Calculated properties

At the r2SCAN meta-GGA level, the (151) surface of Pd3CuGa in Cmcm shows a surface energy of 1.47 J/m². According to r2SCAN meta-GGA, CaIr₂Al₂(112) in I4/mmm has a surface energy of 1.53 J/m². At the r2SCAN meta-GGA level, the (111) surface of Sr3Ta2O8 in C2/c shows a surface energy of 0.66 J/m². According to r2SCAN meta-GGA, MnU₂N₃(011) in Immm (terminated by half a layer of Mn over N) has a surface energy of 1.84 J/m².